DFT results

Na2CoP2O7 (sodium cobalt diphosphate) in C2/c by r²SCAN => volume of the unit cell 546.2 Å³, number of atoms in the cell 48
MgFeIr in P4/nmm by r²SCAN => volume of the conventional unit cell (Z = 2) 90.54 Å³